We ran PBEsol on a (110)-oriented MnRhNiAl surface (F-43m, #216) (8.3 Å thick layer) and found that its vacuum work function is 4.77 eV.

When Y4BiSb3 (Cmmm, #65) (at a pressure of 2 GPa) is calculated with PBEsol, the V/N is 28.2 Å3/atom.

We ran HSE06 on NbVO4 (P2_1/c, #14) and found that its calculated E_gap is 2.50 eV.

We ran PBE0 on an indium monovacancy paired with a zinc antisite on the gallium site in InGaZnO4 (P2/m, #10) (ordered arrangement of the alloy atoms) (remark: Zn_Ga–v_In(0) can rearrange into a lower defect; the host may rearrange around Zn_Ga–v_In(0); the host may rearrange around Zn_Ga–v_In(-1); Zn_Ga–v_In can rearrange into a lower defect) and found that its (0/-) level relative to the valence band maximum is 1.39 eV.

When Y3ZnC3 (Pmma, #51) is calculated with r2SCAN+rVV10, the bulk modulus K is 84 GPa.

We ran r²SCAN on Sc2InSi (P2_1/m, #11) and found that its modulus of elasticity in shear is 47.4 GPa, its Young's modulus is 119 GPa, its negative ratio of transverse to axial strain is 0.26, its ρ is 4.56 g/cm3, its bulk modulus −V(∂P/∂V) is 82.1 GPa and its universal anisotropy index A^U is 0.98.

We ran r2SCAN+rVV10 on BiAl2Se4 (P4/nnc, #126) and found that its square root of the per-axis mean-square displacement (MSD) of Bi at 298 K is 0.114 Å, its square root of the per-axis mean-square displacement (MSD) of Al at 298 K is 0.109 Å and its square root of the per-axis mean-square displacement (MSD) of Se at 298 K is 0.109 Å.

We ran r2SCAN+rVV10 with HSE06 band edges on Zn vacancy in CsTbZnSe3 (Cmcm) (in the growth that favours it most) and found that its energy of defect formation with the Fermi level at the gap centre is 0.11 eV.

When an oxygen monovacancy in Ba3Al4O9 (P-1, #2) (Wyckoff 2i, at 0.04 0.79 0.37 in direct coordinates) is calculated with r2SCAN with HSE06 band edges (remark: further charges may be stable), the (2+/+) level relative to the valence band maximum is 3.30 eV, the (2+/+) level's depth below the conduction band minimum is 2.12 eV, the (+/0) level relative to the valence band maximum is 3.62 eV and the (+/0) level's depth below the conduction band minimum is 1.79 eV.

When NiRh2Cu5 (Pmmm, #47) is calculated with PET-OMat-S (machine-learned potential), the V/N is 12.4 Å3/atom.

When P6_3/mmc Na3As(0001) with a Fm-3m CaSe(100) overlayer is calculated with r2SCAN+rVV10 with HSE06 band edges, the valence-band edge of the film above that of the substrate is -1.26 eV and the conduction-band edge of the film above that of the substrate is 0.871 eV.

When MgB2 (I4_1/amd, #141) is calculated with r²SCAN, the ρ is 2.72 g/cm3, the energy relative to competing phases is 147 meV/atom, the cohesion energy is 4.73 eV/atom and the Fermi-level density of states is 0.17 per eV per atom. As measured, MgB2 (AlB2 type, P6/mmm) has a density of 2.62 g/cm³ (powder, directly measured). As measured, MgB2 (P6/mmm) has a cohesive energy of 323.3 kcal/mol (derived from the formation enthalpy).